DFT results

Formula & Symmetry & System & Method & Result \\
\hline
Ti2CuNi3Al2 & P-4m2 & - & DFT-LDA & density of states within about 0.2 eV of the Fermi level 0.705 states/eV per atom \\
La-Rh-Co compound La₆RhCo₂ & P-31m, trigonal & - & r2SCAN+rVV10 & density of states within about 0.2 eV of the Fermi level 0.940 states/eV per atom \\
Sc₆As₅Se & C2/m, monoclinic & (0 1 0) slab, thickness t = 11.5 Å & DFT-LDA & density of states within about 0.2 eV of the Fermi level 0.360 states/eV per atom \\
delafossite PdCoO2 & R-3m & +2.4% shear strain between [11-20] and [1-100] & v2-sregTM & density of states within about 0.2 eV of the Fermi level 0.142 states/eV per atom \\
LiNi2Si & Fm-3m & - & r2SCAN meta-GGA & density of states within about 0.2 eV of the Fermi level 0.569 states/eV per atom; mean Fermi velocity 5.150 10⁵ m/s \\
LaFe₂Si (lanthanum iron silicide) & R3m, rhombohedral & - & HSE12s & density of states within about 0.2 eV of the Fermi level 0.477 states/eV per atom; spin polarisation near the Fermi level 2.61 %; largest spin moment on one atom 2.994 μB \\
ScP (scandium phosphide) & P-6m2, hexagonal & uniaxial strain ε = -3% along [11-20] & HSE06 hybrid DFT & density of states within about 0.2 eV of the Fermi level 0.046 states/eV per atom \\
Si₂CGe & P-4m2, tetragonal & at a pressure of 10 GPa & HSE06 hybrid DFT & density of states within about 0.2 eV of the Fermi level 0.117 states/eV per atom \\
HfNiP (hafnium nickel phosphide) & P-6m2, hexagonal & (0001) in-plane biaxial strain of +2.4%, no out-of-plane cell relaxation & r2SCAN-L & density of states within about 0.2 eV of the Fermi level 0.571 states/eV per atom; mean Fermi velocity 4.001 10⁵ m/s; energy relative to the unstrained cell 23.80 meV/atom; mean in-plane stress, positive in tension 10.80 GPa \\
Ni-Cu-In compound Ni₂CuIn₂ & - & film with its surfaces parallel to the (11-20) planes, ca. 8 Å thick, in the ordered crystal's own setting, outermost In sites occupied by Sn & HISS & density of states within about 0.2 eV of the Fermi level 0.418 states/eV per atom \\
Ca2AuAl7 & P4mm & - & r2SCAN+SOC & density of states within about 0.2 eV of the Fermi level 0.223 states/eV per atom \\
Zr-Pt-Ag compound ZrPtAg & I4mm, tetragonal & fixed TiPtAg cell & r2SCAN meta-GGA & density of states within about 0.2 eV of the Fermi level 0.358 states/eV per atom; mean Fermi velocity 5.759 10⁵ m/s \\
Ta-Hf-W-Mo compound TaHfWMo & F-43m, cubic & - & HSE06 hybrid DFT & density of states within about 0.2 eV of the Fermi level 0.929 states/eV per atom; mean Fermi velocity 6.693 10⁵ m/s \\
Sc₄P₃Se & I4/mmm, tetragonal & - & HSE06 hybrid DFT & density of states within about 0.2 eV of the Fermi level 0.189 states/eV per atom \\
Ti₂RuSi₂ (titanium ruthenium silicide) & P4/mbm, tetragonal & uniaxial strain ε = -2.4% along [100] & revTPSS & density of states within about 0.2 eV of the Fermi level 0.565 states/eV per atom \\
bcc Sn & - & - & AM05 & density of states within about 0.2 eV of the Fermi level 0.587 states/eV per atom; mean Fermi velocity 14.68 10⁵ m/s \\